Task: estimate the SCAN result for A15 PtV3.
Answer: cell volume (8 atoms) 107.9 Å³

Task: estimate the r²SCAN result for tetragonal Cl4CsTl (space group I4_1/a).
Answer: unit cell volume 886.3 Å³ and number of atoms in the cell 24

Task: estimate the GGA-PBEsol result for B2O3-II.
Answer: cell volume V 150.2 Å³ and number of atoms in the cell 20

Task: estimate the PET-OMat-S (machine-learned potential) result for monoclinic Li2O6TaV (space group C2/m).
Answer: volume of the unit cell (40 atoms) 469.0 Å³

Task: estimate the HSE result for rhombohedral Al6Sn5 (space group R-3c).
Answer: volume of the unit cell (hexagonal axes) 1649 Å³ and number of atoms in the cell 66

Task: estimate the r²SCAN+rVV10 result for zinc-blende ZnSe (space group F-43m).
Answer: unit cell volume 179.5 Å³ and number of formula units Z 4

Task: estimate the r²SCAN+SOC result for monoclinic CaCs2S2Se2Zn2 (space group C2/m).
Answer: unit-cell volume 508.0 Å³ and number of formula units Z 2

Q: What does GGA-PBE give for CrAsS4 (space group P2/m)?
A: The unit cell volume (Z = 2) is 274.3 Å³.

Q: What does HSE give for Li2SiF6 (space group P42/m)?
A: The volume of the unit cell (Z = 2) is 203.6 Å³ and the volume per atom is 11.31 Å³.

Q: What does PET-OMAD-S+D3(BJ) (machine-learned potential) give for tetragonal STeZn2 (space group P-4m2)?
A: The cell volume V is 90.40 Å³ and the number of formula units Z is 1.

Task: estimate the DFT-LDA result for tetragonal InSi3W2 (space group P4mm).
Answer: conventional cell volume (6 atoms) 88.29 Å³

Task: estimate the GGA-PBEsol result for alpha-quartz-type GaAsO4 (space group P3121).
Answer: unit-cell volume (18 atoms) 249.3 Å³ and volume per atom 13.85 Å³